monoclinic NaMnI<sub>4</sub> (space group C2/m, monoclinic) was studied in r2SCAN+U+rVV10, where its plasma frequency ω<sub>p</sub> equals 1.06 eV, its Fermi velocity v<sub>F</sub> (rms) equals 1.98 ×10⁵ m/s, its electrical resistivity times electron MFP equals 97.5 ×10⁻¹⁶ Ω m², its minimum unscreened plasma frequency equals 0.59 eV, its largest intraband plasma frequency equals 1.53 eV and its resistivity–mean free path product along the best axis equals 52.8 ×10⁻¹⁶ Ω m². YNi2In2 (space group P4/nmm) was studied in r²SCAN, where its plasma frequency ω<sub>p</sub> equals 4.70 eV, its Fermi velocity v<sub>F</sub> (rms) equals 4.91 ×10⁵ m/s, its electrical resistivity times electron MFP equals 11.4 ×10⁻¹⁶ Ω m², its minimum unscreened plasma frequency equals 3.71 eV, its largest intraband plasma frequency equals 5.12 eV and its resistivity–mean free path product along the best axis equals 9.31 ×10⁻¹⁶ Ω m². orthorhombic Bi<sub>2</sub>NiTeO<sub>8</sub> (space group Cmmm, orthorhombic) was studied in r2SCAN+U, where its plasma frequency ω<sub>p</sub> equals 1.93 eV, its Fermi velocity v<sub>F</sub> (rms) equals 2.99 ×10⁵ m/s, its electrical resistivity times electron MFP equals 42.6 ×10⁻¹⁶ Ω m², its minimum unscreened plasma frequency equals 1.13 eV, its largest intraband plasma frequency equals 2.26 eV and its resistivity–mean free path product along the best axis equals 30.5 ×10⁻¹⁶ Ω m². Within r²SCAN, hexagonal Ca<sub>2</sub>YMg<sub>6</sub> (space group P6/mmm, hexagonal) is found to have a plasma frequency ω<sub>p</sub> of 4.17 eV, a Fermi velocity v<sub>F</sub> (rms) of 4.83 ×10⁵ m/s, an electrical resistivity times electron MFP of 15.0 ×10⁻¹⁶ Ω m², a minimum unscreened plasma frequency of 3.80 eV, a largest intraband plasma frequency of 4.82 eV and a resistivity–mean free path product along the best axis of 11.1 ×10⁻¹⁶ Ω m². trigonal CeMg<sub>2</sub>P<sub>2</sub> (space group P-3m1, trigonal) was studied in r²SCAN, where its plasma frequency ω<sub>p</sub> equals 2.54 eV, its Fermi velocity v<sub>F</sub> (rms) equals 3.70 ×10⁵ m/s, its electrical resistivity times electron MFP equals 30.1 ×10⁻¹⁶ Ω m², its minimum unscreened plasma frequency equals 0.62 eV, its largest intraband plasma frequency equals 3.08 eV and its resistivity–mean free path product along the best axis equals 20.7 ×10⁻¹⁶ Ω m². orthorhombic YCo<sub>4</sub>Ge (space group Cmmm, orthorhombic) was studied in r²SCAN, where its plasma frequency ω<sub>p</sub> equals 2.96 eV, its Fermi velocity v<sub>F</sub> (rms) equals 2.95 ×10⁵ m/s, its electrical resistivity times electron MFP equals 17.9 ×10⁻¹⁶ Ω m², its minimum unscreened plasma frequency equals 2.91 eV, its largest intraband plasma frequency equals 3.04 eV and its resistivity–mean free path product along the best axis equals 17.1 ×10⁻¹⁶ Ω m². Within r²SCAN, orthorhombic MnAmS<sub>3</sub> (space group Pnma, orthorhombic) is found to have a plasma frequency ω<sub>p</sub> of 1.18 eV, a Fermi velocity v<sub>F</sub> (rms) of 1.46 ×10⁵ m/s, an electrical resistivity times electron MFP of 56.7 ×10⁻¹⁶ Ω m², a minimum unscreened plasma frequency of 1.13 eV, a largest intraband plasma frequency of 1.20 eV and a resistivity–mean free path product along the best axis of 52.7 ×10⁻¹⁶ Ω m². orthorhombic MgPdZnIn (space group Pmmm, orthorhombic) was studied in r²SCAN, where its plasma frequency ω<sub>p</sub> equals 7.65 eV, its Fermi velocity v<sub>F</sub> (rms) equals 11.6 ×10⁵ m/s, its electrical resistivity times electron MFP equals 10.3 ×10⁻¹⁶ Ω m², its minimum unscreened plasma frequency equals 7.01 eV, its largest intraband plasma frequency equals 8.26 eV and its resistivity–mean free path product along the best axis equals 9.29 ×10⁻¹⁶ Ω m².